formula	symmetry	case	theory	result
B5CaF3O7	Cmc21, #36	for T = 300 K	DFT-r2SCAN	frequency at 90% cumulative lattice thermal conductivity 564 cm-1
AlInMgO4	P4122, #91	for T = 300 K	DFT-r2SCAN	frequency at 50% cumulative lattice thermal conductivity 75 cm-1; frequency at 90% cumulative lattice thermal conductivity 195 cm-1
Na3VO4·3H2O	R3	at 300 K	DFT-r2SCAN	frequency at 50% cumulative lattice thermal conductivity 68 cm-1; frequency at 90% cumulative lattice thermal conductivity 174 cm-1
O6SrTeV	P-31c, #163	for T = 300 K	DFT-r2SCAN	frequency at 50% cumulative lattice thermal conductivity 62 cm-1; frequency at 90% cumulative lattice thermal conductivity 181 cm-1
AlLiP2S6	C2/c, #15	for T = 600 K	r2SCAN+rVV10	frequency at 50% cumulative lattice thermal conductivity 54 cm-1; frequency at 90% cumulative lattice thermal conductivity 120 cm-1
aluminate sodalite Al6Cd4O12Te	-	for T = 600 K	DFT-r2SCAN	frequency at 50% cumulative lattice thermal conductivity 35 cm-1; frequency at 90% cumulative lattice thermal conductivity 245 cm-1
Co2N4Sr5	P4/ncc, #130	for T = 300 K	DFT-r2SCAN	frequency at 50% cumulative lattice thermal conductivity 41 cm-1; frequency at 90% cumulative lattice thermal conductivity 90 cm-1
body-centered cubic Mo	-	for T = 300 K	DFT-r2SCAN	frequency at 50% cumulative lattice thermal conductivity 138 cm-1; frequency at 90% cumulative lattice thermal conductivity 208 cm-1
Ga3InSb4	P-43m, #215	for T = 600 K	r2SCAN+rVV10	frequency at 50% cumulative lattice thermal conductivity 36 cm-1; frequency at 90% cumulative lattice thermal conductivity 90 cm-1
Ca2MnN4W	Pmn21, #31	for T = 300 K	DFT-r2SCAN	frequency at 50% cumulative lattice thermal conductivity 55 cm-1; frequency at 90% cumulative lattice thermal conductivity 144 cm-1
As2BaMg2O8	R-3, #148	for T = 600 K	DFT-r2SCAN	frequency at 50% cumulative lattice thermal conductivity 82 cm-1; frequency at 90% cumulative lattice thermal conductivity 345 cm-1
CuGeP3Si	Cm, #8	for T = 600 K	DFT-r2SCAN	frequency at 50% cumulative lattice thermal conductivity 56 cm-1; frequency at 90% cumulative lattice thermal conductivity 131 cm-1
Gd2Ge2O7	P41212, #92	for T = 300 K	DFT-r2SCAN	frequency at 50% cumulative lattice thermal conductivity 53 cm-1; frequency at 90% cumulative lattice thermal conductivity 107 cm-1
MgCN2	P63/mmc	at 600 K	DFT-r2SCAN	frequency at 50% cumulative lattice thermal conductivity 171 cm-1; frequency at 90% cumulative lattice thermal conductivity 284 cm-1
inverse perovskite Ba3GeO	Pnma, #62	for T = 300 K	r2SCAN+rVV10	frequency at 50% cumulative lattice thermal conductivity 33 cm-1; frequency at 90% cumulative lattice thermal conductivity 211 cm-1
M'-fergusonite EuO4Ta	-	for T = 300 K	DFT-r2SCAN	frequency at 50% cumulative lattice thermal conductivity 62 cm-1; frequency at 90% cumulative lattice thermal conductivity 250 cm-1
BaFScSe2	P4/mmm, #123	for T = 600 K	DFT-r2SCAN	frequency at 50% cumulative lattice thermal conductivity 132 cm-1; frequency at 90% cumulative lattice thermal conductivity 246 cm-1
Mg4SeTe3	P-4m2, #115	for T = 300 K	r2SCAN+rVV10	frequency at 50% cumulative lattice thermal conductivity 36 cm-1; frequency at 90% cumulative lattice thermal conductivity 77 cm-1
Ba2GeSe4	P21/m, #11	for T = 300 K	r2SCAN+rVV10	frequency at 50% cumulative lattice thermal conductivity 25 cm-1; frequency at 90% cumulative lattice thermal conductivity 106 cm-1
AlP	P42/mnm, #136	for T = 600 K	DFT-r2SCAN	frequency at 50% cumulative lattice thermal conductivity 99 cm-1; frequency at 90% cumulative lattice thermal conductivity 209 cm-1
CsDyS2	P63/mmc, #194	for T = 600 K	r2SCAN+rVV10	frequency at 50% cumulative lattice thermal conductivity 49 cm-1; frequency at 90% cumulative lattice thermal conductivity 107 cm-1
Cl2NbS2	C2/m, #12	for T = 300 K	r2SCAN+rVV10	frequency at 50% cumulative lattice thermal conductivity 50 cm-1; frequency at 90% cumulative lattice thermal conductivity 110 cm-1
F6SrVZn	P312, #149	for T = 300 K	r2SCAN+U	frequency at 50% cumulative lattice thermal conductivity 50 cm-1; frequency at 90% cumulative lattice thermal conductivity 123 cm-1
BeCu2Se4Sn	I-4, #82	for T = 300 K	DFT-r2SCAN	frequency at 50% cumulative lattice thermal conductivity 35 cm-1; frequency at 90% cumulative lattice thermal conductivity 61 cm-1